DFT results

DFT (PBEsol) run on PdNiCu2Sn4 in P-3m1 finished: unit-cell volume = 145.8 Å³, number of atoms in the cell = 8
DFT (PBEsol) run on Ba3P2S8 in R-3m finished: unit-cell volume (hexagonal axes, Z = 3) = 950.4 Å³